Formula & Space group & Theory & Remark & Magnetic moment per formula unit [μB] \\
\hline
YInTe2 & P63/mmc & r²SCAN+rVV10 & - & 0.00 \\
Cr$_{3}$Mn$_{2}$Cu$_{2}$Al$_{3}$Si$_{8}$ & P4/mmm & r²SCAN & - & 0.00 \\
TaW & Imma & r²SCAN & - & 0.00 \\
CuTi$_{2}$O$_{5}$ & C2/c & r²SCAN+U & - & 0.00 \\
SrBiO$_{3}$ & P2$_{1}$/c & r²SCAN & - & 0.00 \\
Nb$_{2}$CN & I4$_{1}$/amd & r²SCAN & - & 0.00 \\
ScRhSb & Pnma & r²SCAN & - & 0.00 \\
LiMnF$_{3}$ & Pccn & WC & another spin order may be lower & 5.0 \\
L12 CrPt3 & Pm-3m & PBEsol & - & 2.68 \\
Th$_{3}$PN$_{3}$ & R-3 & r²SCAN & - & 0.00 \\
HfCo$_{4}$Au & F-43m & r²SCAN & - & 6.25 \\
vacancy-ordered double perovskite cesium hexachlorohafnate & - & r²SCAN0 & - & 0.00 \\
TbSb$_{3}$S$_{6}$ & P2$_{1}$/m & r²SCAN+rVV10 & 4f moments left out & 0.00 \\
WCo$_{2}$ & Fd-3m & r²SCAN & another spin order may be lower & 3.95 \\
MgMn$_{2}$Sn$_{2}$O$_{5}$ & Cm & HISS & not the ground state & 10.0 \\
Cr3AlSi5 & C2 & r²SCAN & - & 1.00 \\